Calculated properties

compound	space group	functional	result
KNiO2	Ima2	r2SCAN+U	unit cell volume (16 atoms) 242.6 Å³
ThSc3	Pm-3m, no. 221	PBEsol	unit cell volume 101.0 Å³; number of atoms in the cell 4
demicheleite-(Cl) (bismuth sulfochloride)	-	SCAN	unit cell volume (12 atoms) 316.2 Å³
HgMg3S2Se2	P3m1	PBEsol	unit cell volume 200.2 Å³; number of atoms in the cell 8
YAsS	Pnma	r2SCAN	unit cell volume (Z = 4) 250.6 Å³
Hf4Zr2GaSb2	Amm2	BEEF-vdW	unit cell volume (Z = 2) 388.4 Å³; volume per atom 21.58 Å³
V12CoSi3	Pmmm, no. 47	r2SCAN	unit cell volume 202.2 Å³; number of formula units Z 1; volume per atom 12.64 Å³
Sr2Ni3Ge2	R-3m, no. 166	r2SCAN	unit cell volume (hexagonal axes) 443.9 Å³; number of atoms in the cell 21
Ag4RuO5	P-1, no. 2	r2SCAN	unit cell volume (Z = 2) 280.6 Å³
niobium disulfide	R-3m, no. 166	r2SCAN+D3(BJ)	unit cell volume (hexagonal axes) 177.3 Å³; number of atoms in the cell 9
Au4In4Te7Se	Cm, no. 8	HSE06	unit cell volume 1114 Å³; number of atoms in the cell 32
Ba2Mg3In5	P-4m2, no. 115	r2SCAN	unit cell volume (Z = 1) 297.3 Å³
YNiRhGe2	P4/nmm, no. 129	r2SCAN	unit cell volume 164.4 Å³; number of atoms in the cell 10; volume per atom 16.44 Å³
CaPdOS	Pmmm, no. 47	PBE	unit cell volume (Z = 1) 71.13 Å³
ZrTiS4	I-4m2, no. 119	PBEsol	unit cell volume 252.9 Å³; number of formula units Z 2
Ta2WSn	Ama2	WC	unit cell volume 281.8 Å³; number of formula units Z 4